{"compound": "Pb2MgZnSe4", "space_group": "Pmmm", "method": "DFT-PBEsol", "volume of the unit cell [Å³]": 195.4, "number of atoms in the cell": 8}
{"compound": "AuCu2", "space_group": "Fm-3m, no. 225", "method": "MACE-MPA-0 (machine-learned potential)", "unit cell volume [Å³]": 210.5, "number of atoms in the cell": 12}
{"compound": "SrCuBi", "space_group": "P63/mmc", "method": "DFT-r2SCAN", "unit-cell volume [Å³]": 166.1, "number of atoms in the cell": 6}
{"compound": "Mg3In2", "space_group": "R-3m, no. 166", "method": "DFT-r2SCAN", "conventional cell volume (hexagonal axes) [Å³]": 348.9, "number of atoms in the cell": 15, "volume per atom [Å³]": 23.26}
{"compound": "HfThF8", "space_group": "I-4m2, no. 119", "method": "DFT-HSE06", "cell volume (Z = 2) [Å³]": 286.1}
{"compound": "TaNbN2", "space_group": "P-62m, no. 189", "method": "rMS-RPBEl", "conventional cell volume (12 atoms) [Å³]": 129.9, "volume per atom [Å³]": 10.83}
{"compound": "Ba2CuUO6", "space_group": "I4/m, no. 87", "method": "DFT-r2SCAN", "volume of the unit cell [Å³]": 297.4, "number of formula units Z": 2}
{"compound": "Ca2AlTaO6", "space_group": "R-3, no. 148", "method": "DFT-r2SCAN", "cell volume (hexagonal axes, Z = 3) [Å³]": 333.2, "volume per atom [Å³]": 11.11}
{"compound": "rhombohedral barium titanium oxide", "method": "SevenNet-l3i5 (machine-learned potential)", "conventional cell volume (hexagonal axes, 15 atoms) [Å³]": 203.3, "volume per atom [Å³]": 13.55}
{"compound": "SrCoHgGa2", "space_group": "P4/mmm, no. 123", "method": "SevenNet-0 (machine-learned potential)", "cell volume V (5 atoms) [Å³]": 111.1}
{"compound": "Li4Pd2Sn", "space_group": "R-3m", "method": "r2SCAN+rVV10", "unit cell volume (hexagonal axes, Z = 3) [Å³]": 326.8}
{"compound": "Cd8S6SeTe", "space_group": "R3m, no. 160", "method": "PET-OMAD-S (machine-learned potential)", "volume of the unit cell (hexagonal axes) [Å³]": 1257, "number of formula units Z": 3}
{"compound": "TlPb2F5", "space_group": "I4/mcm, no. 140", "method": "DFT-r2SCAN", "volume of the unit cell [Å³]": 598.7, "number of atoms in the cell": 32, "volume per atom [Å³]": 18.71}
{"compound": "MgGe26Te27", "space_group": "Fm-3m, no. 225", "method": "HSEsol", "volume of the unit cell [Å³]": 5543, "number of atoms in the cell": 216, "volume per atom [Å³]": 25.66}
{"compound": "Li2ZrAu", "space_group": "F-43m, no. 216", "method": "DFT-r2SCAN", "volume of the conventional unit cell (Z = 4) [Å³]": 272.0, "volume per atom [Å³]": 17.00}
{"compound": "HfZrSe2Te2", "space_group": "P2/m, no. 10", "method": "MACE-MPA-0 (machine-learned potential)", "remark": "doubtful: it relaxed to a cell whose proportions differ from the given one's by over 8%", "unit cell volume [Å³]": 198.6, "number of atoms in the cell": 6}
{"compound": "LuTaN2", "space_group": "P6_3/mmc, no. 194", "method": "DFT-HSE06", "unit-cell volume (Z = 2) [Å³]": 92.20}
{"compound": "Cd2Zn3S4Se", "space_group": "Imm2, no. 44", "method": "rev-vdW-DF2", "cell volume [Å³]": 459.0, "number of formula units Z": 2, "volume per atom [Å³]": 22.95}
{"compound": "WRh", "space_group": "P4/mmm, no. 123", "method": "DFT-r2SCAN", "unit cell volume [Å³]": 29.24, "number of atoms in the cell": 2}
{"compound": "Cu2Br3Cl", "space_group": "C2/m, no. 12", "method": "r2SCAN+rVV10", "volume of the conventional unit cell (24 atoms) [Å³]": 574.8}
{"compound": "CdZn3Se4", "space_group": "P-43m", "method": "DFT (LDA)", "conventional cell volume [Å³]": 187.7, "number of atoms in the cell": 8}
{"compound": "Lu2GaAl2N5", "space_group": "I-4m2, no. 119", "method": "DFT-r2SCAN", "conventional cell volume [Å³]": 258.3, "number of atoms in the cell": 20}
{"compound": "trifluorosulfonium tetrafluoroborate", "space_group": "P-3, no. 147", "method": "HSE06+D3", "conventional cell volume (18 atoms) [Å³]": 266.2}
{"compound": "YSiGeTaO8", "space_group": "I-4, no. 82", "method": "DFT (LDA)", "unit-cell volume [Å³]": 239.6, "number of formula units Z": 2, "volume per atom [Å³]": 9.984}
{"compound": "Hf3Cu4SiGe", "space_group": "P-6, no. 174", "method": "DFT-PBEsol", "volume of the conventional unit cell (9 atoms) [Å³]": 134.3, "volume per atom [Å³]": 14.92}
{"compound": "Ti2NbN3", "space_group": "Immm, no. 71", "method": "PET-MAD-S 1.6 (machine-learned potential)", "conventional cell volume [Å³]": 119.1, "number of formula units Z": 2}
{"compound": "rock-salt tin monotelluride", "method": "DFT-r2SCAN", "cell volume V [Å³]": 258.5, "number of formula units Z": 4}
{"compound": "ZrNiGe", "space_group": "Pnma", "method": "DFT-r2SCAN", "unit cell volume (Z = 4) [Å³]": 186.5}
{"compound": "CsSrHgF6", "space_group": "Imma, no. 74", "method": "DFT-r2SCAN", "unit cell volume (Z = 4) [Å³]": 703.1}
{"compound": "Mo5CuAl2", "space_group": "P-4m2, no. 115", "method": "DFT-PBEsol", "cell volume [Å³]": 117.2, "number of formula units Z": 1}
{"compound": "K2PbZn2S4", "space_group": "C2/m, no. 12", "method": "DFT-HSE06", "unit cell volume (Z = 2) [Å³]": 458.5}
{"compound": "WTeO6", "space_group": "P4cc, no. 103", "method": "PET-MAD-S 1.6 (machine-learned potential)", "volume of the unit cell (16 atoms) [Å³]": 209.7}